First-principles data

Crystal & Space group & System & Functional & Remark & PL band width W(300 K) for electron capture by the 0 state [eV] \\
\hline
BiGaTeO6 & P312, #149 & nitrogen replacing oxygen (N(O)) & r²SCAN with HSE06 band edges & further charges may be stable & 0.63 \\